r2SCAN gives ordered Ta0.5Nb0.5N in Fmmm, no. 69 a unit cell volume of 609.5 Å³ and a number of atoms in the cell of 48. r2SCAN gives Ni in Fm-3m a cell volume (4 atoms) of 42.13 Å³ and a volume per atom of 10.53 Å³. SevenNet-0 (machine-learned potential) predicts that Ce2SnSiO8 in I-4m2 has a conventional cell volume (24 atoms) of 342.3 Å³. PBEsol predicts that HfZrSe3 in R-3, no. 148 has a unit-cell volume (hexagonal axes) of 674.0 Å³ and a number of formula units Z of 6. LDA gives HgAs2 in P-3m1, no. 164 a unit-cell volume of 64.51 Å³, a number of formula units Z of 1 and a volume per atom of 21.50 Å³. r2SCAN+U gives Hg3MoO6 in Ia-3, no. 206 a unit-cell volume (Z = 16) of 2504 Å³ and a volume per atom of 15.65 Å³. revTPSS predicts that Bi2Hg3S2Cl8 in C2/m, no. 12 has a unit cell volume of 824.4 Å³, a number of atoms in the cell of 30 and a volume per atom of 27.48 Å³. EAM (force field) predicts that AuCu in I41/amd, no. 141 has a volume of the unit cell of 116.2 Å³ and a number of atoms in the cell of 8. r2SCAN+U predicts that CoPdZrO6 in P42nm, no. 102 has a unit cell volume (Z = 2) of 193.3 Å³. MS1 gives Mo3Rh2Cu3 in R32, no. 155 a volume of the conventional unit cell (hexagonal axes) of 329.9 Å³ and a number of formula units Z of 3. r2SCAN gives Ba3Fe2B4C4AsP in Aea2, no. 41 a unit-cell volume of 930.0 Å³, a number of atoms in the cell of 60 and a volume per atom of 15.50 Å³. MACE-MPA-0 (machine-learned potential) gives Ru3Co in Imm2, no. 44 a unit cell volume of 105.0 Å³ and a number of formula units Z of 2. HSE06 predicts that Au2HgTe2 in Pmmn, no. 59 has a volume of the unit cell (10 atoms) of 256.7 Å³. SevenNet-0 (machine-learned potential) predicts that rock salt tantalum carbide in Fm-3m, no. 225 has a unit cell volume (Z = 4) of 90.19 Å³. SevenNet-l3i5 (machine-learned potential) gives Co2GeSi in Pmn21, no. 31 a unit cell volume of 99.83 Å³ and a number of formula units Z of 2. r2SCAN gives CsCdScTe3 in Cmcm, no. 63 a volume of the unit cell of 870.5 Å³ and a number of atoms in the cell of 24.